Simulation summary

KLiO6Ta2 [Cmmm, #65] / r2SCAN / cell volume: 248.0 Å³ / number of formula units Z: 2 / volume per atom: 12.40 Å³
CsS2 [I4/mmm, #139] / PBEsol / unit cell volume: 198.6 Å³ / number of atoms in the cell: 6
Al2Cu3Mo3 [P-4m2, #115] / HSE06 / volume of the unit cell: 111.8 Å³ / number of formula units Z: 1
sodium metaaluminate [I-42d, #122] / HSE06 / volume of the conventional unit cell: 195.3 Å³ / number of formula units Z: 4
HfNbOSc2 [P4/mmm, #123] / AM05 / cell volume V: 83.75 Å³ / number of formula units Z: 1
Br5CdClCs2Sn [Amm2, #38] / PBEsol / volume of the conventional unit cell: 697.7 Å³ / number of atoms in the cell: 20
IrMgPtTi [F-43m, #216] / r2SCAN / unit cell volume: 241.7 Å³ / number of atoms in the cell: 16
Al8La3Mg [P-4m2, #115] / r2SCAN / volume of the unit cell (Z = 1): 260.3 Å³ / volume per atom: 21.69 Å³
AsMn2N2Sr [P-1, #2] / r2SCAN / unit cell volume: 227.2 Å³ / number of atoms in the cell: 12
Al6Ga16In8MgO48Po [C2, #5] / HSEsol / conventional cell volume: 1774 Å³ / number of atoms in the cell: 160
CsCl-type MgPd / PBE / conventional cell volume: 32.41 Å³ / number of formula units Z: 1
ZrRuIrSi2 [I-4m2] / r²SCAN-L / unit-cell volume: 156.3 Å³ / number of formula units Z: 2
O2Rb5TeZn [P4/mmm, #123] / r²SCAN+rVV10 / unit cell volume: 299.4 Å³ / number of atoms in the cell: 9
tungstic oxide [P4/nmm, #129] / WC / volume of the conventional unit cell: 111.4 Å³ / number of atoms in the cell: 8 / volume per atom: 13.93 Å³
AgSb2Se4 [R-3m, #166] / rev-vdW-DF2 / unit-cell volume (hexagonal axes, Z = 3): 520.9 Å³ / volume per atom: 24.80 Å³
bismuth trioxide [Fd-3m, #227] / r²SCAN+rVV10 / unit cell volume (80 atoms): 1398 Å³